{"compound": "trigonal LaYNi2P2", "space_group": "P-3m1", "method": "DFT (r2SCAN)", "g(EF) [per eV per atom]": 0.45}
{"compound": "hexagonal TiSnSe2", "space_group": "P63/mmc", "method": "hybrid DFT (HSE06)", "calculated Eg [eV]": 0.00}
{"compound": "monoclinic La4GaTeS2", "space_group": "P2/m", "method": "r²SCAN+rVV10", "PDOS(EF) of lanthanum 5d orbitals per eV per atom of La": 0.66, "PDOS(EF) of lanthanum 4f orbitals per eV per atom of La": 0.13, "PDOS(EF) of gallium 4s orbitals per eV per atom of Ga": 0.003, "PDOS(EF) of gallium 4p orbitals per eV per atom of Ga": 0.66, "PDOS(EF) of tellurium 5s orbitals per eV per atom of Te": 0.002, "PDOS(EF) of tellurium 5p orbitals per eV per atom of Te": 0.076}
{"compound": "tetragonal Ni7GaSb2As2", "space_group": "I4/mmm", "method": "DFT (r2SCAN)", "abs(CQ) for Sb [MHz]": 50.4, "position of the highest-frequency peak in the antimony NQR spectrum [MHz]": 15.1, "principal EFG component Vzz at the As site [×10²¹ V/m²]": -8.57, "As-site field-gradient asymmetry parameter": 0.00, "abs(CQ) for As [MHz]": 64.5, "position of the highest-frequency peak in the arsenic NQR spectrum [MHz]": 32.2}
{"compound": "Mg4Zn2S3Se3", "space_group": "P3m1", "method": "MACE-MPA-0 (machine-learned potential)", "second-order elastic constant C44 [GPa]": 18.19, "ν (Hill average)": 0.328, "longitudinal sound speed in the polycrystalline material [km/s]": 5.000, "transverse sound velocity vt of the polycrystalline aggregate [km/s]": 2.530, "θD^el [K]": 292.3}
{"compound": "cubic SrPd4Ge12", "space_group": "Im-3", "method": "DFT (r2SCAN)", "absorption cross section per unit volume of a small sphere in water from 400 to 700 nm [μm²/μm³]": 13, "absorption cross section per unit volume of a small sphere in water from 700 to 1350 nm [μm²/μm³]": 4.4}
{"compound": "monoclinic SrPb5Te6", "space_group": "C2/m", "system": "biaxial ε∥ = +3%, (010) plane", "method": "r²SCAN+rVV10", "calculated Eg [eV]": 1.32}
{"compound": "triclinic C14H18Br2N2Pd", "space_group": "P-1", "method": "r²SCAN+rVV10", "m*_DOS (electrons) [m₀]": 12, "electron effective density of states (Nc) at 300 K [cm⁻³]": 1e+21, "ΔE to next CB [eV]": 0.55, "hole mass [m₀]": 8.0, "m*_DOS,h [m₀]": 8.3, "effective density of states in the valence band at 300 K [cm⁻³]": 6e+20}
{"compound": "monoclinic Sc3Te2Se", "space_group": "C2/m", "method": "DFT (r2SCAN)", "⟨V_Bader⟩(Sc) [Å3]": 12.4, "⟨V_Bader⟩(Te) [Å3]": 37.6, "⟨V_Bader⟩(Se) [Å3]": 30.2}
{"compound": "orthorhombic SrYCuTe3", "space_group": "Cmcm", "system": "conduction-band electrons", "method": "HSE06 + spin-orbit coupling", "largest ratio of power factor to scattering time at 300 K [×10¹⁰ W/(m K² s)]": 3.6, "largest ratio of power factor to scattering time at 600 K [×10¹⁰ W/(m K² s)]": 10, "largest ratio of power factor to scattering time at 900 K [×10¹⁰ W/(m K² s)]": 18}
{"compound": "cubic TiFeRhGe", "space_group": "F-43m", "method": "DFT (r2SCAN)", "real part of the dielectric constant at a wavelength of 633 nm": 9.9, "ε″(633 nm)": 19}
{"compound": "rhombohedral Cs4YNp3S8", "space_group": "R-3m", "method": "r²SCAN+rVV10", "local magnetic moment on Np [μ_B]": 3.65}
{"compound": "rhombohedral Cs3La3PuTe8", "space_group": "R-3m", "method": "r²SCAN+rVV10", "occupation n_5f per Pu atom": 5.1, "Pu 5f-band center vs. VBM (occupied states) [eV]": -1.23, "occupation n_5s per Te atom": 1.7, "Te 5s-band center vs. VBM (occupied states) [eV]": -9.71, "occupation n_5p per Te atom": 4.7, "Te 5p-band center vs. VBM (occupied states) [eV]": -1.19}
{"compound": "rhombohedral NaLi2Rh3S6", "space_group": "R-3", "system": "under uniaxial strain of +1.6% in the [0001] direction, other dimensions fixed", "method": "vdW-DF-cx", "average electron effective mass [m₀]": 0.39}
{"compound": "hexagonal ScTiCu", "space_group": "P-62m", "method": "PBEsol+DMFT", "largest screened d-shell local moment in the paramagnetic phase [μ_B]": 0.477, "max. instantaneous d moment [μ_B]": 1.748, "quasiparticle mass renormalisation": 1.269}
{"compound": "Ca2GaSbO6", "space_group": "P21/c", "method": "DFT (r2SCAN)", "shear modulus G [GPa]": 90.5, "Young's modulus (Y) [GPa]": 231, "Poisson's ratio σ": 0.28, "D_calc [g/cm³]": 5.33, "bulk modulus B [GPa]": 175, "A^U": 0.14}
{"compound": "hexagonal V4CuGaC2", "space_group": "P-6m2", "method": "DFT (r2SCAN)", "occupation n_4p per Ga atom": 2.3, "centre of gravity of the occupied Ga 4p states with respect to the Fermi energy [eV]": -3.58, "occupation n_2p per C atom": 3.3, "centre of gravity of the occupied C 2p states with respect to the Fermi energy [eV]": -4.69}
{"compound": "Na8PaO6", "space_group": "R-3", "method": "r²SCAN+rVV10", "N(EF) including spin-orbit coupling [per eV per atom]": 0.09}
{"compound": "tetragonal Ta4WGeB2", "space_group": "I4/mcm", "method": "DFT (r2SCAN)", "formation energy from the elements [eV/atom]": -0.66}
{"compound": "tetragonal AgZn2GaTe4", "space_group": "I-42m", "method": "r²SCAN and r²SCAN+rVV10", "remark": "signs depend on the cell's orientation", "Pockels tensor component r41 [pm/V]": 5.19, "Pockels tensor component r63 [pm/V]": 5.09}
{"compound": "monoclinic Er(SO4)(OH)", "space_group": "P21/c", "method": "r²SCAN shifted to the HSE06 gap", "remark": "4f levels left out", "absorption threshold for vertical transitions at α = 1 μm⁻¹ [eV]": 7.98, "calculated absorption edge offset above Eg [eV]": 0.25, "absorption threshold for vertical transitions at α = 10 μm⁻¹ [eV]": 8.21, "direct absorption coefficient at 589 nm [per μm]": 0.00, "theoretical maximum power conversion efficiency of a 0.5 μm thick solar cell from direct absorption [%]": 0.0}
{"compound": "MgNiPtZn", "space_group": "F-43m", "method": "MACE-MPA-0 (machine-learned potential)", "remark": "doubtful: the cell is unstable against strain in DFT", "second-order elastic constant C11 [GPa]": 122.6, "second-order elastic constant C12 [GPa]": 129.4, "second-order elastic constant C44 [GPa]": 80.86}
{"compound": "PtSn2(111)/Bi2TeO6(010) junction", "method": "r²SCAN+rVV10", "remark": "this method failed a lab check: work of separation", "ideal work of separation (W_sep) [J m-2]": 1.18}
{"compound": "monoclinic GeTa2O6", "space_group": "Cc", "method": "DFT (r2SCAN)", "high-frequency dielectric constant": 5.27, "ionic permittivity": 27.1, "RI": 2.29, "n_max − n_min": 0.130, "sub-gap reflectivity R": 0.154, "high-frequency polarizability α∞ [Å³ per formula unit]": 16.0}
{"compound": "orthorhombic AlSbSiO6", "space_group": "Pnc2", "method": "r²SCAN+rVV10", "D_calc [g/cm³]": 5.52, "E_hull (compound itself excluded from the hull) [meV atom⁻¹]": 80, "cohesive energy [eV/atom]": 5.69}
{"compound": "tetragonal Sc2CoSn2", "space_group": "I41/amd", "method": "DFT (r2SCAN)", "closest Sc–Co contact distance [angstrom]": 2.62, "closest Co–Sn contact distance [angstrom]": 2.65}
{"compound": "r-BS", "space_group": "R-3m", "system": "at 300 K", "method": "r²SCAN+rVV10", "frequency at which the normalised accumulated lattice thermal conductivity reaches 50% [cm^-1]": 152, "frequency at which the normalised accumulated lattice thermal conductivity reaches 90% [cm^-1]": 280}
{"compound": "tetragonal Mg3In4", "space_group": "I4/mmm", "method": "DFT (r2SCAN)", "average QTAIM charge of Mg [e]": 1.34, "average QTAIM charge of In [e]": -1.00}
{"compound": "orthorhombic Pd14AgZn", "space_group": "Amm2", "method": "DFT (r2SCAN)", "worst-axis resistivity scaling figure of merit ρ0 × λ [×10⁻¹⁶ Ω m²]": 13.1, "transport spin polarisation [%]": 6}
{"compound": "orthorhombic Cd2SnAs4", "space_group": "Pnma", "system": "calculated at 300 K", "method": "r²SCAN+rVV10", "lattice thermal conductivity along the a axis [W m-1 K-1]": 2.1, "κ_lat (b axis) [W m-1 K-1]": 3.2, "phonon thermal conductivity parallel to c [W m-1 K-1]": 2.6}
{"compound": "trigonal TlSrNpBr6", "space_group": "P-31c", "method": "r²SCAN+U", "Np spin moment magnitude (with SOC) [μ_B]": 3.65, "total spin moment (SOC included) [μB per formula unit]": 3.88}
{"compound": "monoclinic RbKN2F", "space_group": "C2/m", "method": "hybrid DFT (HSE06)", "formation energy from the elements [eV/atom]": -1.04}